Simulation summary

crystal & space group & system & method & remark & result \\
\hline
baddeleyite (zirconium(IV) oxide) & - & pair made of a carbon-for-oxygen substitution and a carbon-for-oxygen substitution & PBE0 & a level of C_O–C_O may be missing & (4+/2+) level relative to the valence band maximum 2.76 eV; (2+/+) level relative to the valence band maximum 3.93 eV; (+/0) level relative to the valence band maximum 3.97 eV; (0/2-) level relative to the valence band maximum 4.48 eV; (2-/4-) level relative to the valence band maximum 4.97 eV \\
baddeleyite-type hafnium(IV) oxide & - & pair made of hydrogen in an interstitial position and a titanium-for-hafnium substitution & r2SCAN & - & (+/0) level relative to the valence band maximum 2.92 eV; (0/2-) level relative to the valence band maximum 3.57 eV; (2-/3-) level relative to the valence band maximum 4.64 eV \\
ScPSe$_{3}$S & P$\bar{1}$ & interstitial scandium & r²SCAN+rVV10 with HSE06 band edges & - & (3+/2+) level relative to the valence band maximum 0.67 eV; (3+/2+) level's depth below the conduction band minimum 1.33 eV; (2+/+) level relative to the valence band maximum 0.78 eV; (2+/+) level's depth below the conduction band minimum 1.22 eV \\
Rb2Bi2(SeO3)3F2 & Cm & interstitial O & r²SCAN with HSE06 band edges & further charges may be stable & (+/0) level relative to the valence band maximum 0.84 eV; (+/0) level's depth below the conduction band minimum 3.69 eV \\
Ti$_{3}$O$_{3}$N$_{2}$ & Cm & oxygen-site vacancy, site at 0.91 0 0.56, multiplicity 2, Wyckoff letter a & DD-RSH-CAM & further charges may be stable & (2+/+) level relative to the valence band maximum 2.67 eV; (2+/+) level's depth below the conduction band minimum 0.80 eV \\
TlAlSiO$_{4}$ & Pnma & thallium-site vacancy & DD-RSH-CAM & further charges may be stable & (0/-) level relative to the valence band maximum 1.59 eV; (0/-) level's depth below the conduction band minimum 4.72 eV \\
GaAlSb$_{2}$ & R3m & antisite antimony on the gallium sublattice & r²SCAN+rVV10 with HSE06 band edges & further charges may be stable & (2+/+) level relative to the valence band maximum 0.41 eV; (2+/+) level's depth below the conduction band minimum 0.64 eV; (+/0) level relative to the valence band maximum 0.75 eV; (+/0) level's depth below the conduction band minimum 0.30 eV \\
Bi$_{2}$(SO$_{4}$)(TeO$_{3}$)$_{2}$ & C2/c & hydrogen in an interstitial position & HSE06 & - & (+/-) level relative to the valence band maximum 3.37 eV; (+/-) level's depth below the conduction band minimum 1.57 eV \\
pyrochlore LHO & - & hydrogen in an interstitial position & DD-RSH-CAM & - & (+/-) level relative to the valence band maximum 4.56 eV; (+/-) level's depth below the conduction band minimum 2.64 eV \\
zinc-blende indium monophosphide & F$\bar{4}$3m & pair made of a magnesium-for-indium substitution and a carbon-for-phosphorus substitution & r2SCAN & the host may rearrange around C_P–Mg_In(+2) & (2+/-) level relative to the valence band maximum -0.25 eV \\
CuAu-I ordered InGaAs2 & P-4m2 & Be on Ga's site next to a vacancy of In, an ordered alloy & r2SCAN & Be_Ga–v_In(-3) can rearrange into a lower defect; Be_Ga–v_In can rearrange into a lower defect; at or just beyond a band edge in HSE06 & (2-/3-) level relative to the valence band maximum 0.48 eV \\
amorphous indium-gallium-zinc-oxygen (14.3 at.% In, 14.3 at.% Ga, 14.3 at.% Zn and 57.1 at.% O) & - & arsenic-for-indium substitution, average over sites & HSE06 & this method failed its lab check; a learned potential made the glass; often metastable & (2+/+) level relative to the valence band maximum 2.58 eV; (2+/+) level's depth below the conduction band minimum 0.11 eV \\
BaAgScSe$_{3}$ & P2$_{1}$/m & antisite barium on the silver sublattice & HSE06 & - & (+/0) level relative to the valence band maximum 1.39 eV; (+/0) level's depth below the conduction band minimum 0.03 eV \\
h-boron nitride & P6$_{3}$/mmc & pair made of a boron-site vacancy and antisite nitrogen on the boron sublattice & PBE0 & N_B–v_B(+2) may not be converged & (2+/+) level relative to the valence band maximum 1.52 eV \\
amorphous tantalum-oxygen (28.6 at.% Ta and 71.4 at.% O) & - & chlorine in an interstitial position, average over sites & r2SCAN & the same calculation in HSE06 failed its lab check; a learned potential made the glass & (+/0) level relative to the valence band maximum 1.68 eV; (0/-) level relative to the valence band maximum 0.82 eV; (+/-) level relative to the valence band maximum 1.25 eV \\
MgSO4 & Cmcm & Zn on Mg's site & DD-RSH-CAM & - & (0/2-) level relative to the valence band maximum 9.14 eV; (0/2-) level's depth below the conduction band minimum 1.56 eV \\